Zr6C3N2 (C2/m); r²SCAN+D3(BJ); unit-cell volume 301.8 Å³; number of atoms in the cell 22; volume per atom 13.72 Å³
Nb3O (R-3c); DFT (r2SCAN); unit-cell volume (hexagonal axes) 357.1 Å³; number of formula units Z 6